When La4Rh3Ge [Pmm2] is calculated with DFT-r2SCAN, the hull distance is 64 meV atom⁻¹, the cohesive energy per atom is 5.30 eV atom⁻¹, the total DOS at the Fermi energy is 0.54 per eV per atom, the bare electronic specific heat coefficient γ is 10.16 mJ/(mol K²) and the density ρ is 7.93 g/cc.
We ran DFT-r2SCAN on Sc$_4$PdAl$_{12}$ [Im$\bar{3}$m] and found that its hull distance is 33 meV atom⁻¹, its cohesive energy per atom is 4.24 eV atom⁻¹, its total DOS at the Fermi energy is 0.26 per eV per atom, its bare electronic specific heat coefficient γ is 10.4 mJ/(mol K²) and its density ρ is 3.45 g/cc.
When BaN [C2/m] is calculated with r2SCAN+rVV10, the hull distance is 63 meV atom⁻¹, the cohesive energy per atom is 4.16 eV atom⁻¹, the total DOS at the Fermi energy is 0.68 per eV per atom, the bare electronic specific heat coefficient γ is 3.20 mJ/(mol K²) and the density ρ is 4.27 g/cc.
We ran DFT-r2SCAN on Pt$_2$ZnAl$_3$ [Pmc2$_1$] and found that its hull distance is 71 meV atom⁻¹, its cohesive energy per atom is 4.77 eV atom⁻¹, its total DOS at the Fermi energy is 0.17 per eV per atom, its bare electronic specific heat coefficient γ is 2.34 mJ/(mol K²), its density ρ is 9.92 g/cc and its ΔH$_f$ (incl. SOC) is -0.818 eV atom⁻¹.
We ran r2SCAN+U on GdFeO3-type TmVO$_3$ and found that its vibrational contribution to the entropy at 50 K is 6.5 J/(mol K), its vibrational contribution to the entropy at 100 K is 23.0 J/(mol K), its vibrational contribution to the entropy at 200 K is 61.5 J/(mol K), its vibrational contribution to the entropy at 298 K is 96.0 J/(mol K), its vibrational contribution to the entropy at 600 K is 171.5 J/(mol K) and its vibrational contribution to the entropy at 1000 K is 232.5 J/(mol K).
When glassy Ge$_{22}$Sb$_{22}$Te$_{32}$Se$_{24}$ (at.%) is calculated with r2SCAN+rVV10 (remark: a learned potential made the glass), the vibrational entropy S$_{vib}$ at 300 K is 5.52 k_B per atom and the vibrational zero-point energy is 21.2 meV atom⁻¹.
We ran PBEsol+DMFT on Co$_4$PtAl$_5$ [P4/mmm] and found that its Sommerfeld coefficient γ is 8.70 mJ/(mol K²).
As measured, SnF2 (C2/c) has a standard entropy of 96.2 J/(mol K) (298.15 K). When α-stannous fluoride (SnF2) [C2/c] is calculated with DFT-r2SCAN, the vibrational contribution to the entropy at 50 K is 16.5 J/(mol K), the vibrational contribution to the entropy at 100 K is 40.5 J/(mol K), the vibrational contribution to the entropy at 200 K is 78.0 J/(mol K), the vibrational contribution to the entropy at 298 K is 104.4 J/(mol K), the vibrational contribution to the entropy at 600 K is 154.2 J/(mol K) and the vibrational contribution to the entropy at 1000 K is 191.7 J/(mol K).
We ran PBEsol+DMFT on A15 Nb3Pt [Pm-3n] and found that its Sommerfeld coefficient γ is 17.236 mJ/(mol K²).
When Sc4MgAgAl2 [R-3m] is calculated with DFT-r2SCAN, the hull distance is 6 meV atom⁻¹, the cohesive energy per atom is 3.82 eV atom⁻¹, the total DOS at the Fermi energy is 0.73 per eV per atom, the bare electronic specific heat coefficient γ is 13.68 mJ/(mol K²) and the density ρ is 3.73 g/cc.
We ran PBEsol+DMFT on Mn$_2$Ir [Fd$\bar{3}$m] and found that its Sommerfeld coefficient γ is 38.85 mJ/(mol K²).
When PrCr$_4$Al$_8$ [I4/mmm] is calculated with DFT-r2SCAN, the hull distance is 7 meV atom⁻¹, the total DOS at the Fermi energy is 0.27 per eV per atom, the bare electronic specific heat coefficient γ is 8.3 mJ/(mol K²), the density ρ is 4.33 g/cc and the net magnetic moment excluding 4f moments is 0.00 μB per formula unit.